First-principles data

2H-TaSe2 [P63/mmc]
functional: r2SCAN+rVV10
average atomic basin volume of tantalum from Bader analysis: 13.9 Å³
average atomic basin volume of selenium from Bader analysis: 26.4 Å³

In1 Pd1 Pt1 Sc1 [F-43m], (110) face, thickness t = 9.2 Å
functional: TM
remark: doubtful
electronic density of states near the Fermi level (within about 0.2 eV): 0.489 states/eV per atom

Ba1 S6 Sb1 Ta1 [P312]
functional: r2SCAN+rVV10
in-plane (ab) electron effective mass: 0.27 m0
electron effective mass along [001]: 1.3 m0

Cu3 La3 Sb4 [I-43d], Tb incorporated on the La sublattice, at the allowed chemical potentials that minimize its formation energy
functional: r2SCAN with HSE06 band edges
charge-state 0 formation energy (EF at the VB maximum): 0.18 eV

hexagonal BiPO4 [P3121]
functional: r2SCAN
Kurtz–Perry effective second-harmonic generation coefficient dKP: 0.65 pm/V
largest second-harmonic generation d coefficient for all-parallel polarisations: 0.95 pm/V
Miller δ: 0.047 pm/V

Hg1 Ra1 [Cmcm], (111) face
functional: r2SCAN
electron work function: 2.44 eV

PbUO4 [C2/c]
functional: r2SCAN
Pb 6s electron count per atom (filled states): 1.8
Pb 6s-band center vs. VBM (occupied states): -5.03 eV
Pb 6p electron count per atom (filled states): 0.9
Pb 6p-band center vs. VBM (occupied states): -2.59 eV
U 6d electron count per atom (filled states): 1.7
U 6d-band center vs. VBM (occupied states): -3.18 eV

melt-quenched amorphous 45Ga2O3·21.7In2O3·33.3ZnO
functional: r2SCAN+rVV10
remark: a learned potential made the glass; this method failed its lab check; its conductivities tend to be low
Allen–Feldman thermal conductivity κAF at T = 600 K: 0.896 W/(m·K)

Ba1 Li2 Zn1 [R3m]
functional: rev-vdW-DF2
ΔHf: -0.09 eV/atom

Be1 Ga1 O4 V1 [Cmcm]
functional: r2SCAN+U shifted to the HSE06 gap
photon energy at which the direct absorption coefficient reaches 1 μm⁻¹: 3.57 eV
theoretical offset of the absorption onset above the band gap: 0.20 eV
photon energy at which the direct absorption coefficient reaches 10 μm⁻¹: 4.95 eV
direct absorption coefficient at 589 nm: 0.00 per μm
limiting efficiency of a 0.5-micrometre-thick solar cell based on the direct absorption spectrum: 0.9 %

F11 Na1 Ti1 Zr2 [C2/m]
functional: r2SCAN+U
average atomic basin volume of sodium from Bader analysis: 8.5 Å³
average atomic basin volume of zirconium from Bader analysis: 9.6 Å³
average atomic basin volume of titanium from Bader analysis: 11.0 Å³
average atomic basin volume of fluorine from Bader analysis: 16.1 Å³

At6 Li2 U1 [P-31m]
functional: r2SCAN+rVV10
ΔHf: -0.98 eV/atom

Ba2 K1 N4 Re1 [P21]
functional: r2SCAN
theoretical minimum direct band gap: 3.00 eV
theoretical energy gap including spin-orbit interaction: 2.99 eV

Ni1 S1 Sn1 [Pca21]
functional: HSE06
theoretical energy gap: 0.00 eV

As1 Ni1 O6 Sr2 [Fm-3m]
functional: r2SCAN+U
ε1 at 633 nm: 2.3
imaginary dielectric function ε2(633 nm): 0.26

Ba3Al10TiO20 [C2/m]
functional: r2SCAN shifted to the HSE06 gap
refractive index along the b axis at 589 nm: 1.73
refractive index at 589 nm in a direction 3° from the a axis: 1.73
refractive index at 589 nm nearly normal to the ab plane: 1.78